Formula & Space group & Case & Theory & Formation energy [eV/atom] \\
\hline
B$_{2}$O$_{6}$SrTe & #14 & ISPIN = 1 & DFT-r2SCAN & -2.34 \\